Computed values

| crystal | space group | method | result |
|---|---|---|---|
| Mg3NbRh4 intermetallic | I4/mmm, No. 139 | DFT-r2SCAN | unit cell volume (Z = 2) 239.4 Å³ |
| LuOCl | Pmmn, No. 59 | r2SCAN+rVV10 | volume of the conventional unit cell (Z = 2) 122.8 Å³ |
| GaAl2B2P5 | Imm2, No. 44 | DFT-PBEsol | conventional cell volume 327.9 Å³; number of formula units Z 2; volume per atom 16.40 Å³ |
| TeS2 | P2 | r2SCAN+rVV10 | unit-cell volume 83.79 Å³; number of atoms in the cell 3 |
| RbZr2S4 | P21/m | DFT-r2SCAN | cell volume 379.8 Å³; number of atoms in the cell 14; volume per atom 27.13 Å³ |
| Ba2SrZn2 intermetallic | P-3m1, No. 164 | DFT-PBEsol | unit cell volume (Z = 1) 180.1 Å³; volume per atom 36.03 Å³ |
| Na2SiO3 | Cmc21 | DFT-r2SCAN | cell volume V (Z = 4) 307.0 Å³; volume per atom 12.79 Å³ |
| Na3Sn2ClF6 | R-3c, No. 167 | PBE0 | volume of the unit cell (hexagonal axes, Z = 6) 1272 Å³ |
| magnesium nickel nitride (Mg2NiN2) | C2/m, No. 12 | r2SCAN+rVV10 | volume of the conventional unit cell 235.3 Å³; number of formula units Z 4; volume per atom 11.76 Å³ |
| TlZnSbSe3 | P2_1/m, No. 11 | r2SCAN+rVV10 | unit cell volume (12 atoms) 336.6 Å³ |
| Mo2Pt3Au3 intermetallic | P4mm, No. 99 | DFT-PBE | unit-cell volume (Z = 1) 131.8 Å³; volume per atom 16.48 Å³ |
| Li3TaNb2O9 | Cm | MACE-MPA-0+D3(BJ) (machine-learned potential) | conventional cell volume (Z = 2) 380.4 Å³; volume per atom 12.68 Å³ |
| B2 ScCu | - | DFT-r2SCAN | unit cell volume (Z = 1) 33.87 Å³; volume per atom 16.93 Å³ |
| potassium yttrium hafnium nitride (KYHf2N4) | R-3m, No. 166 | DFT-r2SCAN | unit cell volume (hexagonal axes) 337.4 Å³; number of atoms in the cell 24 |
| ordered Hf0.25Ti0.75O2 | Immm, No. 71 | DFT-PBEsol | volume of the conventional unit cell 262.2 Å³; number of atoms in the cell 24 |
| ordered ZnTe0.5S0.5 | P-4m2, No. 115 | r2SCAN+rVV10 | unit cell volume 94.38 Å³; number of atoms in the cell 4; volume per atom 23.59 Å³ |
| lacunar spinel GaNb4S8 | - | DFT-r2SCAN | unit-cell volume 1010 Å³; number of atoms in the cell 52 |
| cubic Zn3N2 | - | r2SCANh | cell volume V 912.8 Å³; number of atoms in the cell 80; volume per atom 11.41 Å³ |
| Ba4Cd | P-1 | DFT-r2SCAN | volume of the unit cell 269.0 Å³; number of formula units Z 1 |
| La2Pd4Pt3 intermetallic | Fmmm, No. 69 | DFT-r2SCAN | conventional cell volume 680.8 Å³; number of atoms in the cell 36 |
| CsCd(NO3)Cl2 | P6_3/mmc, No. 194 | r2SCAN+rVV10 | volume of the conventional unit cell 374.2 Å³; number of atoms in the cell 16 |
| Mo2S3 | P21/m | r2SCAN-L | cell volume V 168.4 Å³; number of formula units Z 2; volume per atom 16.84 Å³ |
| LiB6C | Amm2, No. 38 | DFT-HSE06 | unit cell volume 241.3 Å³; number of atoms in the cell 32 |
| Re9CN2 | P-62m | DFT-PBEsol | volume of the conventional unit cell (Z = 1) 145.6 Å³ |
| BaSr2ZnSi2O8 | P-3m1, No. 164 | DFT-PBEsol | volume of the conventional unit cell (Z = 1) 182.2 Å³; volume per atom 13.02 Å³ |
| SiO2 | P2_1/c, No. 14 | DFT-r2SCAN | unit cell volume 1159 Å³; number of atoms in the cell 72; volume per atom 16.09 Å³ |
| vanadium palladium silicide (VPd4Si5) | P3m1, No. 156 | MACE-MPA-0 (machine-learned potential) | unit cell volume (Z = 1) 160.1 Å³ |
| D022 TiAl3 | - | DFT (LDA) | volume of the unit cell 121.7 Å³; number of formula units Z 2; volume per atom 15.21 Å³ |
| CrRh2Co | I4/mmm | PET-OMat-S (machine-learned potential) | unit cell volume (Z = 2) 103.0 Å³ |
| chalcopyrite AgInSe2 | I-42d, No. 122 | HISS+SOC | unit cell volume (16 atoms) 445.3 Å³ |
| hafnium silicide (HfSi) | Cmmm, No. 65 | DFT-PBEsol | cell volume 67.77 Å³; number of formula units Z 2 |
| C10H12N2NiO6S2 | P-1, No. 2 | r2SCAN+rVV10 | cell volume (33 atoms) 309.2 Å³; volume per atom 9.370 Å³ |